Cu2TiTe3 (C2221) by r2SCAN+rVV10 → conventional cell volume (Z = 4) 631.7 Å³
Co4Mg2GeO8 (I4/mmm, #139) by r2SCAN+U → conventional cell volume 302.1 Å³, number of formula units Z 2
ScTeI (Pmmn, #59) by r2SCAN+D3(BJ) → conventional cell volume 202.2 Å³, number of atoms in the cell 6, volume per atom 33.70 Å³
Ca2BaSbP (P4mm, #99) by r2SCAN+rVV10 → conventional cell volume 188.5 Å³, number of atoms in the cell 5, volume per atom 37.70 Å³
Bi2InCs3 (Ibam, #72) by r2SCAN+rVV10 → conventional cell volume 1157 Å³, number of formula units Z 4, volume per atom 48.22 Å³
Al3Pd5 (Pbam, #55) by r2SCAN meta-GGA → conventional cell volume (16 atoms) 228.6 Å³, volume per atom 14.29 Å³
Cu2ClBr (Pmc21, #26) by DFT (PBEsol) → conventional cell volume (8 atoms) 161.2 Å³
zinc-blende PbTe (F-43m) by DFT (PBE) → conventional cell volume 392.2 Å³, number of formula units Z 4